Computed values

- TiCo2In (space group No. 225): PBEsol+SOC (remark: other calculations of this phase find no net moment) net moment per formula unit 1.03 μB